## hexagonal GST-147
r²SCAN+rVV10 results
density ρ: 6.35 g cm⁻³
cohesion energy: 2.85 eV/atom
experimental value: density = 6.503 g/cm³ (trigonal, calculated from lattice parameters)

## CsScP2S6 (space group P312)
r²SCAN+rVV10 results
density ρ: 2.48 g cm⁻³
E$_{compound}$ − E$_{competing}$ phases: -3 meV/atom
cohesion energy: 4.12 eV/atom

## Sc2WN4 (space group Cmcm)
DFT-r2SCAN results
density ρ: 6.32 g cm⁻³
cohesion energy: 6.40 eV/atom

## Cs6Na3Cl2 (space group P4/mbm)
r²SCAN+rVV10 results
density ρ: 2.32 g cm⁻³
cohesion energy: 1.74 eV/atom